Calculated properties

Task: estimate the PBEsol result for Ge2SnTiO6 (P4/mmm, #123).
Answer: cell volume V (Z = 1) 121.2 Å³ and volume per atom 12.12 Å³

Q: What does PET-MAD-S 1.6 (machine-learned potential) give for Al2PdPt8 (C2/m, #12)?
A: The conventional cell volume (Z = 2) is 329.2 Å³.

Task: estimate the r2SCANh result for Al35GeAs18P18 (Pm, #6).
Answer: unit cell volume (Z = 1) 1553 Å³

Q: What does HSE06 give for Bi3Hg4Ba4K4Sb (P-43m, #215)?
A: The volume of the unit cell (Z = 1) is 596.6 Å³.

Task: estimate the r2SCAN+rVV10 result for Zr4CN3 (R-3m, #166).
Answer: volume of the conventional unit cell (hexagonal axes, Z = 3) 294.2 Å³ and volume per atom 12.26 Å³

Task: estimate the optB88-vdW result for CrCs2Br6 (Fm-3m, #225).
Answer: cell volume V (Z = 4) 1132 Å³

Q: What does r2SCAN+SOC give for Ge5Sb3 (Pm-3m)?
A: The cell volume V is 183.8 Å³ and the number of formula units Z is 1.

Q: What does r2SCAN give for Cr3Ta2Ge (R-3m, #166)?
A: The volume of the unit cell (hexagonal axes) is 250.4 Å³ and the number of atoms in the cell is 18.